When SbSiTe3 in C2/m is calculated with HSE06+D3, the total magnetic moment is 0.00 μB per formula unit.